First-principles data

Formula & Space group & Case & Theory & net magnetic moment of the defect with charge 0 [Bohr magnetons] & net magnetic moment of the defect with charge -1 [Bohr magnetons] & net magnetic moment of the defect with charge -3 [Bohr magnetons] \\
\hline
orthorhombic hafnium(IV) oxide & #29 & Hf-site Mg complexed with Hf-site Sc & HSE06 & 1 & 0 & 0 \\